At the r2SCAN level, VNbCN [Pmm2] shows a density of 7.018 g/cm³, a mean distance to the nearest neighbour of 2.155 Å, a lattice constant a of 2.761 Å, a lattice constant b of 2.912 Å, a lattice constant c of 4.998 Å and a mean distance from the V site to its 6 nearest neighbours of 2.143 Å.
According to r2SCAN, LuRuGe [Pnma] has a density of 10.84 g/cm³, an energy above competing phases of 33 meV/atom, a cohesive energy of 5.59 eV/atom and a states at Fermi level of 0.77 per eV per atom.
According to r2SCAN, Sr2LaTaO6 [P21/c] has a density of 6.52 g/cm³, an energy above competing phases of 5 meV/atom and a cohesive energy of 6.62 eV/atom.
At the r2SCAN+rVV10 level, V₄O₃(PO₄)₂ [P1̄] shows a density of 4.16 g/cm³, an energy above competing phases of -10 meV/atom and a cohesive energy of 6.06 eV/atom.
According to r2SCAN, FeSb₂O₆ [P4₂/mnm] has a density of 6.36 g/cm³, an energy above competing phases of 9 meV/atom, a cohesive energy of 4.53 eV/atom and a states at Fermi level of 0.18 per eV per atom.
At the r2SCAN level, TiGa₂Ge [I4/mmm] shows a density of 6.93 g/cm³, an energy above competing phases of 95 meV/atom, a cohesive energy of 3.84 eV/atom and a states at Fermi level of 0.54 per eV per atom.
At the r2SCAN level, PbPtF₈ [P1] shows a density of 6.96 g/cm³, an energy above competing phases of 26 meV/atom and a cohesive energy of 3.28 eV/atom.
According to r2SCAN+rVV10, KCuBrCl₂ [I4/mcm] has a density of 3.51 g/cm³, a cohesive energy of 3.11 eV/atom and a states at Fermi level of 0.186 per eV per atom.
According to r2SCAN+U, MnF [R3̄m] has a density of 4.26 g/cm³ and an energy above competing phases of 260 meV/atom.
According to PBE, ZrNiGe [R3m] has a density of 7.46 g/cm³, an energy above competing phases of 27 meV/atom, a cohesive energy of 5.67 eV/atom and a states at Fermi level of 0.13 per eV per atom.
At the r2SCAN level, Sr₂HgUO₆ [R3̄m] shows a density of 7.16 g/cm³, an energy above competing phases of -1 meV/atom and a cohesive energy of 5.47 eV/atom.
At the r2SCAN+rVV10 level, ThO(CO₃) [Amm2] shows a density of 7.31 g/cm³ and a cohesive energy of 7.11 eV/atom.
According to r2SCAN, PaRhZn [P6₃/mmc] has a density of 12.08 g/cm³, an energy above competing phases of -6 meV/atom, a cohesive energy of 4.95 eV/atom and a states at Fermi level of 0.66 per eV per atom.
According to r2SCAN, Gd2IrAu3Ga4 [P4mm] has a density of 11.77 g/cm³, a cohesive energy of 4.36 eV/atom and a states at Fermi level of 0.48 per eV per atom.
At the r2SCAN level, BaMnRuAs₂ [P4/nmm] shows a density of 6.56 g/cm³, a cohesive energy of 4.36 eV/atom and a states at Fermi level of 0.241 per eV per atom.
According to r2SCAN, Cr₃ReB₂ [Fmm2] has a density of 10.07 g/cm³, an energy above competing phases of 28 meV/atom, a cohesive energy of 5.32 eV/atom and a states at Fermi level of 0.71 per eV per atom.
At the r2SCAN+D4 level, GaSbO₃ [R3̄] shows a density of 5.40 g/cm³.
According to r2SCAN, Ba₂CdSb₂ [Ibam] has a density of 5.46 g/cm³, an energy above competing phases of 8 meV/atom and a cohesive energy of 3.13 eV/atom.
At the r2SCAN+rVV10 level, half-Heusler LiAuSb shows a density of 8.67 g/cm³, an energy above competing phases of -74 meV/atom, a cohesive energy of 3.21 eV/atom and a states at Fermi level of 0.37 per eV per atom.
At the r2SCAN+U level, LiNiFeV₂O₈ [P1] shows a density of 4.00 g/cm³ and an energy above competing phases of 15 meV/atom.
According to r2SCAN, LaF₃ [P6₃/m] has a density of 4.93 g/cm³ and a cohesive energy of 6.10 eV/atom. Experimentally, LaF3 (P-3c1) has a density of 5.941 g/cm³ (single crystal) and a cohesive energy of 6.13 eV per atom (heats of formation).
At the r2SCAN level, BaTaSbO₅ [Pnma] shows a density of 6.88 g/cm³, an energy above competing phases of 56 meV/atom and a cohesive energy of 6.00 eV/atom.
According to PBE, CrBe [Pm-3m] (no spin) has a density of 5.15 g/cm³, a cohesive energy of 3.68 eV/atom and a states at Fermi level of 1.33 per eV per atom.
According to r2SCAN, Bi₂O₃ [P4̄2₁c] has a density of 8.91 g/cm³, an energy above competing phases of 8 meV/atom and a cohesive energy of 3.89 eV/atom. In the lab, it shows a density of 9.17 g/cm³ (β, metastable phase). In the lab, Bi2O3 (P21/c) shows a cohesive energy of 1735.6 kJ/mol (298 K, enthalpy of atomisation at 298.15 K).
At the r2SCAN level, LaPt₄Cd [F4̄3m] shows a density of 15.17 g/cm³, an energy above competing phases of -68 meV/atom, a cohesive energy of 5.52 eV/atom and a states at Fermi level of 0.37 per eV per atom.
According to r2SCAN, Rb₃Ca₂F₇ [I4/mmm] has a density of 3.46 g/cm³, an energy above competing phases of 4 meV/atom and a cohesive energy of 4.62 eV/atom.
According to r2SCAN, Ag3V5O14 [P31m] has a density of 4.48 g/cm³, an energy above competing phases of 71 meV/atom and a cohesive energy of 5.25 eV/atom.
According to r2SCAN, CaRu₂Si₂ [I4/mmm] has a density of 5.88 g/cm³, a cohesive energy of 5.59 eV/atom and a states at Fermi level of 0.289 per eV per atom.
At the r2SCAN level, CaAlO(BO3) [Ccc2] shows a density of 2.61 g/cm³, an energy above competing phases of 10 meV/atom and a cohesive energy of 6.46 eV/atom.
According to r2SCAN, KAg₂PS₄ [I4̄2m] has a density of 3.79 g/cm³, an energy above competing phases of -19 meV/atom and a cohesive energy of 3.32 eV/atom.
At the PBE level, brucite (Mg(OH)2) [P-3m1] shows a density of 2.27 g/cm³, an energy above competing phases of -12 meV/atom and a cohesive energy of 4.18 eV/atom. When Mg(OH)2 (P-3m1) is measured, the density is 2.39 g/cm³ (brucite, given as specific gravity) and the cohesive energy is 2005.9 kJ/mol (298.15 K, atomisation enthalpy at 298 K).
At the r2SCAN level, Ca₄Mn₃RuSi₄ [P4̄m2] shows a density of 3.69 g/cm³, an energy above competing phases of 33 meV/atom, a cohesive energy of 4.12 eV/atom and a states at Fermi level of 0.27 per eV per atom.